## LiTaOF<sub>4</sub> (Imm2, no. 44)
PBE0 results
magnetic moment: 0.00 μB per formula unit

## ScNbFe<sub>2</sub> (P4/mmm, no. 123)
r2SCAN meta-GGA results
magnetic moment: 0.00 μB per formula unit